Pd2MoO6 [P42/mnm] | r²SCAN | cell volume V (Z = 2) 200.7 Å³
InBa₂ [P6̄2m] | r2SCAN+SOC | conventional cell volume (9 atoms) 414.0 Å³ | volume per atom 45.99 Å³
orthorhombic zinc germanium nitride | AM05 | cell volume (Z = 4) 180.8 Å³
AlTlF₆ [R3̄] | optB86b-vdW | conventional cell volume (hexagonal axes, 24 atoms) 304.8 Å³
Ti3MoCo2SiGe2 [Pm] | r2SCAN+rVV10 | unit cell volume 125.0 Å³ | number of formula units Z 1
ZnPtMg [Imma] | SevenNet-l3i5 (machine-learned potential) | cell volume V 199.5 Å³ | number of atoms in the cell 12
InCuSiSe₄ [I4̄] | GGA-PBEsol | cell volume V 341.2 Å³ | number of atoms in the cell 14 | volume per atom 24.37 Å³
Dy₂O₂Se [P3̄m1] | r²SCAN | volume of the conventional unit cell (Z = 1) 86.79 Å³
Hf₂GeTiO₈ [P4̄m2] | MACE-MPA-0 (machine-learned potential) | unit-cell volume 129.3 Å³ | number of atoms in the cell 12 | volume per atom 10.78 Å³
BaAg2SiS4 [I-42m] | r²SCAN | unit cell volume 369.0 Å³ | number of formula units Z 2 | volume per atom 23.06 Å³
CeGa [Cmcm] | PET-OMat-S (machine-learned potential) | cell volume V 205.1 Å³ | number of formula units Z 4 | volume per atom 25.63 Å³
ZrCo5Al2 [R-3m] | GGA-PBEsol (remark: doubtful) | unit-cell volume (hexagonal axes, Z = 3) 293.8 Å³
CrZn2Te3 [Imm2] | GGA-PBE | volume of the conventional unit cell (Z = 2) 358.5 Å³
potassium ditungstate (K₂W₂O₇) [P2₁/c] | r²SCAN | cell volume 320.5 Å³ | number of atoms in the cell 22 | volume per atom 14.57 Å³
TiMgK₂O₄ [P2/m] | HSE | unit cell volume (Z = 1) 99.60 Å³
CsIF2 [P63/mmc] | HSE | cell volume V (Z = 2) 272.5 Å³